Crystal, Space group, Case, Method, Calculated band gap [eV], experiment
MgP3O9, "Cc, no. 9", -, HSE, 1.3, -
TlLiNa2I4, "Cmmm, no. 65", -, DD-r²SCANH, 4.5, -
ordered Mg0.5Cd0.25Zn0.25Te, "Cm, no. 8", -, RS-DDH, 2.5, -
In3S2, "C2/m, no. 12", -, HSE, 0.0, -
ordered Si0.5Ge0.25Sn0.25, "Pmm2, no. 25", -, B3PW91, 1.1, -
Be2C3, "Pnnm, no. 58", -, r²SCAN, 1.4, -
ilmenite-type zinc metatitanate, "R-3, no. 148", [0001] axis strained uniaxially by +0.5%, GGA-PBEsol, 3.0, unstrained ZnTiO3 (R-3): band gap = 3.06 eV
rock-salt InSb, Fm-3m, at 1 GPa, DFT-LDA, 0.0, "InSb (zincblende, F-43m) at ambient pressure: band gap = 0.18 eV (298 K)"
Mn3NiRh4, Pmmm, -, r²SCAN, 0.0, -